TaCo2Ni (#119) by HISS (remark: doubtful) → cell volume V 101.9 Å³, number of formula units Z 2
Mg2NbPb (C2/m) by SevenNet-0 (machine-learned potential) → unit-cell volume 170.0 Å³, number of atoms in the cell 8
Ga4PAs3 (P3m1) by r²SCAN → volume of the unit cell 177.0 Å³, number of atoms in the cell 8
Sc2Fe3Ge2Si3 (P4/mnc) by r²SCAN → volume of the conventional unit cell (40 atoms) 559.2 Å³, volume per atom 13.98 Å³
V6Cu3Ag (#38) by N12 → unit cell volume (Z = 2) 260.7 Å³
rock-salt InAs (Fm-3m) by PET-OMat-S (machine-learned potential) → cell volume 190.1 Å³, number of atoms in the cell 8
Y2CoCrO6 (#148) by r²SCAN (remark: doubtful) → cell volume V (hexagonal axes) 328.2 Å³, number of atoms in the cell 30
BaRuH8 (#97) by r²SCAN → volume of the unit cell (20 atoms) 208.2 Å³
CdZn7S8 (P3m1) by HSE06 → cell volume 330.3 Å³, number of formula units Z 1
BeMg3S2Te2 (#160) by HSEsol → cell volume V (hexagonal axes) 593.4 Å³, number of formula units Z 3
GdAuAl4Ge2 (R-3m) by GGA-PBEsol → conventional cell volume (hexagonal axes) 471.3 Å³, number of atoms in the cell 24
FeBiGaO4 (#74) by PBE+U → unit cell volume (Z = 4) 375.2 Å³, volume per atom 13.40 Å³